Calculated properties

C4H14Li2O12P4 (C2/c), electrons; HSE06+SOC; highest power factor normalised by the relaxation time at 300 K 3.6 ×10¹⁰ W/(m K² s); highest power factor normalised by the relaxation time at 600 K 9.8 ×10¹⁰ W/(m K² s); highest power factor normalised by the relaxation time at 900 K 16 ×10¹⁰ W/(m K² s)
SrGeV2O8 (C2/c), conduction-band electrons; r2SCAN+SOC; highest power factor normalised by the relaxation time at 300 K 16 ×10¹⁰ W/(m K² s); highest power factor normalised by the relaxation time at 600 K 22 ×10¹⁰ W/(m K² s); highest power factor normalised by the relaxation time at 900 K 22 ×10¹⁰ W/(m K² s)
HfRu2Si (Fm-3m), conduction-band electrons; HSE06+SOC; highest power factor normalised by the relaxation time at 300 K 45 ×10¹⁰ W/(m K² s); highest power factor normalised by the relaxation time at 600 K 87 ×10¹⁰ W/(m K² s); highest power factor normalised by the relaxation time at 900 K 120 ×10¹⁰ W/(m K² s)
Y2SeS2 (Immm), p-type transport; HSE06+SOC; highest power factor normalised by the relaxation time at 300 K 12 ×10¹⁰ W/(m K² s); highest power factor normalised by the relaxation time at 600 K 30 ×10¹⁰ W/(m K² s); highest power factor normalised by the relaxation time at 900 K 44 ×10¹⁰ W/(m K² s)
ZrSe3 (P21/m), electrons; HSE06+SOC; maximum S²σ/τ at 600 K for abs(S) ≥ 100 μV/K 51 ×10¹⁰ W/(m K² s)
Sn2Cd2Sb3P (C2), conduction-band electrons; HSE06+SOC; highest power factor normalised by the relaxation time at 300 K 1.9 ×10¹⁰ W/(m K² s); highest power factor normalised by the relaxation time at 600 K 8.0 ×10¹⁰ W/(m K² s); highest power factor normalised by the relaxation time at 900 K 21 ×10¹⁰ W/(m K² s)
AlMg14CuO16 (Pmmm), p-type transport; r2SCAN+SOC (remark: The undoped crystal's own electrons and holes change the coefficient by 10 μV/K or more up to 10¹⁸ per cm³ at 900 K, and the second set's often at heavier doping and lower temperature too. Those values hang on the gap, and on giving electrons and holes the same relaxation time. r2SCAN usually makes a gap too narrow. HSE06 gives these bands a gap of 2.64 eV); highest power factor normalised by the relaxation time at 300 K 8.2 ×10¹⁰ W/(m K² s); highest power factor normalised by the relaxation time at 600 K 12 ×10¹⁰ W/(m K² s); highest power factor normalised by the relaxation time at 900 K 14 ×10¹⁰ W/(m K² s)
rhombohedral YOF (R-3m), electrons; r2SCAN+SOC; highest power factor normalised by the relaxation time at 300 K 18 ×10¹⁰ W/(m K² s); highest power factor normalised by the relaxation time at 600 K 34 ×10¹⁰ W/(m K² s); highest power factor normalised by the relaxation time at 900 K 47 ×10¹⁰ W/(m K² s)